[r²SCAN+rVV10] La6Rh2IrTe3 (space group C2/m): unscreened free-carrier plasma energy ħω_p = 3.40 eV, lowest principal unscreened plasma frequency = 3.25 eV, lowest-energy plasmon = 11.17 eV, opaque-surface solar absorptance α_sol = 60 %, fraction of daylight transmitted by a 10-nm-thick film = 34 %, width of the photon-energy range with hyperbolic dispersion = 0.00 eV